Simulation summary

Calculations on Ba2PoI2 in P-3m1 with r2SCAN+rVV10 yield an energy cost of exfoliation per unit area (ΔE_exf) of 10.0 meV Å⁻², an E_exfoliation of 46 meV/atom and an ionisation energy I of the free-standing layer of 6.23 eV.
With DFT (r2SCAN), we obtain for Rb3(CO3)F in R-3c a mean Bader charge on rubidium atoms of 0.88 e, a mean Bader charge on carbon atoms of 2.28 e, a mean Bader charge on oxygen atoms of -1.35 e and a mean Bader charge on fluorine atoms of -0.88 e.
Calculations on CoAl3 in Cmcm, #63 (on the lattice of AgAl3) with TPSS yield a N(E) within ~0.2 eV of E_F of 0.571 states/eV per atom.
With DFT (r2SCAN), we obtain for K2Tl2IrO6 in C2/m, #12 a Fermi-level density of states g(E_F) in the presence of SOC of 0.28 per eV per atom.
With DFT (r2SCAN), we obtain for PuSe in R-3m, #166 an imaginary part of the dielectric constant due to interband transitions at 0.5 eV of 39, an imaginary part of the dielectric constant due to interband transitions at 0.75 eV of 35, an imaginary part of the dielectric constant due to interband transitions at 1 eV of 33, an imaginary part of the dielectric constant due to interband transitions at 1.25 eV of 20, an imaginary part of the dielectric constant due to interband transitions at 1.5 eV of 12 and an imaginary part of the dielectric constant due to interband transitions at 2 eV of 8.0.
With PET-OMAD-S+D3(BJ) (machine-learned potential), we obtain for MgCdHg2Te4 in P3m1, #156 (remark: without LO-TO splitting) a top zone-centre optical mode of 265 cm⁻¹.
With r2SCAN+U, at 0 K, by one route, we obtain for LiMnF3 in Pc, #7 a spontaneous polarization P_s of 34.9 μC/cm2.
Calculations on MnRuP4 in P2/m with DFT (r2SCAN) yield a crystallographic density D_x of 5.541 g/cc, a mean nearest-neighbour distance of 2.273 Å, an a-axis lattice constant of 5.072 Å, a b lattice parameter of 2.828 Å, a lattice parameter c of 5.848 Å and an angle between the a and c axes of the conventional cell of 90.46 °.
With r2SCAN+rVV10, we obtain for C13H15ClINO2 in P-1, #2 a calculated minimum direct band gap with spin-orbit coupling of 1.90 eV.
Calculations on Cs2Y2OF6 in Immm, #71 with hybrid DFT (HSE06) yield a calculated E_g of 5.81 eV.
With HSE06+SOC, we obtain for n-type carriers in V2O5 in C2/m, #12 a thermopower at 600 K for a doping level of 1e+18 cm⁻³ of -731 μV K⁻¹, a thermopower at 600 K for a doping level of 1e+19 cm⁻³ of -532 μV K⁻¹, a thermopower at 600 K for a doping level of 1e+20 cm⁻³ of -336 μV K⁻¹ and a thermopower at 600 K for a doping level of 1e+21 cm⁻³ of -151 μV K⁻¹.
Calculations on Ti4GaSn in P-6m2 (-1.5% biaxial strain in the (11-20) plane) with PET-OMAD-S (machine-learned potential) yield a ΔE vs. the undeformed cell of 4.989 meV/atom and a ⟨σ_∥⟩ (tension positive) of -3.280 GPa.
Calculations on Ba3Ga2Ge2 in Immm, #71 with DFT (PBEsol) yield a ΔE_f of -0.60 eV/atom.
With DFT (r2SCAN), we obtain for BiAuOSe in P21, #4 an average Bader volume of Bi of 19.9 Å³, an average Bader volume of Au of 28.5 Å³, an average Bader volume of O of 13.6 Å³ and an average Bader volume of Se of 28.3 Å³.
Calculations on Ba3CuSb2O9 in C2/m, #12 with DFT (r2SCAN) yield a mean atomic volume of 13.7 Å^3/atom.
With hybrid DFT (HSE06), we obtain for Dy at the In position in ordered In0.125Al0.875N in Cm, #8 a ZPL position for electron capture by a center of charge +1 of 4.23 eV, a relaxation energy E_rel (electron capture, initial charge +1) of 0.77 eV, a mean energy of the phonons coupled to electron capture by a center of charge +1 of 71 meV, a lower limit of the Huang-Rhys parameter for electron capture at q = +1 of 10.8, a configuration-coordinate crossing-point barrier for electron capture by the +1 charge state of 3.92 eV and a PL band maximum ħω_max for radiative capture of a CBM electron in charge state +1 of 3.46 eV.
Calculations on ErZn3 in Pnma, #62 with DFT (r2SCAN) yield an Er 5d partial density of states at the Fermi level per eV per Er atom of 0.92 and a Zn 3d partial density of states at the Fermi level per eV per Zn atom of 0.010.
Calculations on (NH4)2NaVF6 in C2/m, #12 with hybrid DFT (HSE06) yield a max abs(m) in V atomic spheres of 1.54 Bohr magnetons.
With r2SCAN+D4, we obtain for Ga2AlBP4 in Amm2, #38 (-3% uniaxial strain along [010]) (remark: doubtful) an average high-frequency dielectric constant of 9.252 and a static refractive index n(0) averaged over directions of 3.042.
With DFT (r2SCAN), we obtain for Mg4IrPtAl2 in P-6m2 an a-axis lattice constant of 4.322 Å, a lattice parameter c of 8.666 Å, a crystallographic density D_x of 6.377 g/cc, a mean nearest-neighbour distance of 2.673 Å, a min. Al–1NN distance of 2.496 Å and a longest Al bond length in the first coordination shell of 2.496 Å.
With r2SCAN+rVV10, we obtain for Cs2Rb2ZnP2 in R-3m, #166 a magnitude of e²qQ/h at the Rb site of 22.6 MHz, a frequency of the uppermost Rb NQR line of 11.3 MHz, an electric field gradient (EFG) V_zz at zinc nuclei of -17.0 ×10²¹ V/m², a η of the EFG at Zn of 0.00, a magnitude of e²qQ/h at the Zn site of 50.2 MHz and a frequency of the uppermost Zn NQR line of 15.0 MHz.
Calculations on Li2O2 in P-62m, #189 with DFT (r2SCAN) yield a vibrational contribution to the free energy at 50 K of 74 meV/atom, a vibrational contribution to the free energy at 100 K of 74 meV/atom, a vibrational contribution to the free energy at 200 K of 68 meV/atom, a vibrational contribution to the free energy at 298 K of 56 meV/atom, a vibrational contribution to the free energy at 600 K of -15 meV/atom and a vibrational contribution to the free energy at 1000 K of -165 meV/atom.
Calculations on wolframite-type NiMoO4 in P2/c, #13 (-2% biaxial strain in the (010) plane) with PBEsol+SOC (remark: not the ground state) yield a total magnetic moment per atom of 0.33 μB/atom.
Calculations on Ti4Co7Sn6 in R-3m, #166 with DFT (r2SCAN) yield a stiffness matrix element C11 of 214 GPa, a stiffness matrix element C12 of 85.8 GPa, a stiffness matrix element C13 of 81.8 GPa, a stiffness matrix element C33 of 169 GPa, a stiffness matrix element C44 of 62.6 GPa and a stiffness matrix element C14 of 9.5 GPa.